PET-MAD-S 1.6 (machine-learned potential) run on ordered Ba2Si0.5Ge0.5 in R-3m, No. 166 finished: cell volume (hexagonal axes, 18 atoms) = 764.7 Å³, volume per atom = 42.48 Å³
r2SCAN+rVV10 run on RbAu2 in P6/mmm finished: cell volume = 88.08 Å³, number of formula units Z = 1
DFT-r2SCAN run on MgS2Se2Ta2 in Pnnm, No. 58 finished: cell volume = 270.5 Å³, number of formula units Z = 2
DFT-PBEsol run on zinc fluorosilicate in R-3, No. 148 finished: cell volume (hexagonal axes) = 271.7 Å³, number of atoms in the cell = 24
DFT-HSE06 run on strontium hafnate in Cmcm, No. 63 (remark: doubtful: two programs disagree under PBEsol) finished: cell volume (20 atoms) = 418.2 Å³
r2SCAN+U run on CdFe4NiO8 in R3m, No. 160 finished: cell volume (hexagonal axes) = 470.4 Å³, number of formula units Z = 3
PBE+U run on LiMnMo2O8 in C2/c finished: cell volume (Z = 4) = 541.9 Å³
DFT-r2SCAN run on LiAsF6·H2O in Imma, No. 74 finished: cell volume (44 atoms) = 476.1 Å³
DFT-HSE06 run on lutetium oxyiodide in P4/nmm, No. 129 finished: cell volume (6 atoms) = 149.5 Å³, volume per atom = 24.92 Å³
DFT-PBEsol run on BaLiS3Y in P21/m, No. 11 finished: cell volume (12 atoms) = 287.2 Å³